| formula | space group | method | remark | E_mix (ref. SnFBr and PbFBr, both P21/m) [meV per atom] |
|---|---|---|---|---|
| monoclinic SnPbF2Br2 | Pm | SOGGA | doubtful: it includes the strain energy of another functional's geometry | -0.843 |